First-principles data

Crystal, Symmetry, Method, Entropy of lattice vibrations at 50 K [J/(mol K)], Entropy of lattice vibrations at 100 K [J/(mol K)], Entropy of lattice vibrations at 200 K [J/(mol K)], Entropy of lattice vibrations at 298 K [J/(mol K)], Entropy of lattice vibrations at 600 K [J/(mol K)], Entropy of lattice vibrations at 1000 K [J/(mol K)]
AgNi2CoF8, Cmmm, r²SCAN+U, 22, 79, 203, 299, 492, 642